Q: What does HSE06+D3 give for TiSHCl in R3m ((0001) in-plane biaxial strain of +1.6%, no out-of-plane cell relaxation)?
A: The theoretical band gap is 2.10 eV.

Q: What does r2SCAN+rVV10 give for InOBr in Pmmn?
A: The theoretical band gap is 2.69 eV.

Task: estimate the r2SCAN+SOC result for In3BN2P2 in P-4m2 (-1.5% biaxial strain in the (001) plane).
Answer: theoretical band gap 0.00 eV

Task: estimate the r2SCAN+rVV10 result for ZnInSnCl₅ in C2/c.
Answer: theoretical band gap 3.18 eV

Task: estimate the HSE result for Na₂ZrSeS₂ in C2/m.
Answer: theoretical band gap 2.53 eV

Q: What does HSE give for C₁₄H₁₂Br₂O₂ in C2/c?
A: The theoretical band gap is 4.86 eV.

Task: estimate the HSEsol result for Mn8Os2SiGe in C2/m.
Answer: theoretical band gap 0.00 eV

Task: estimate the r²SCAN result for CdZrO₃ in Pnma (at 10 gigapascals).
Answer: theoretical band gap 3.45 eV

Q: What does HSE give for K₂TlCu₃F₁₂ in C2/m?
A: The theoretical band gap is 0.00 eV.

Task: estimate the TM result for TiPd₂Sn in I4/mmm.
Answer: theoretical band gap 0.00 eV

Q: What does HSE give for Ta₄Cr in I4/m?
A: The theoretical band gap is 0.00 eV.

Q: What does r²SCAN give for RbLi₂P in Pmmn?
A: The theoretical band gap is 1.25 eV.